## CaLaY2 (R3m)
DFT-r2SCAN results
plasma frequency: 1.82 eV
rms Fermi velocity: 2.13 ×10⁵ m/s
lowest plasma frequency: 1.70 eV
highest plasma frequency: 2.03 eV

## Ta2SnB (P6_3/mmc)
DFT-r2SCAN results
plasma frequency: 4.98 eV
rms Fermi velocity: 5.55 ×10⁵ m/s
resistivity times mean free path: 12.9 ×10⁻¹⁶ Ω m²
lowest plasma frequency: 3.82 eV
highest plasma frequency: 5.47 eV
resistivity times mean free path along best axis: 10.6 ×10⁻¹⁶ Ω m²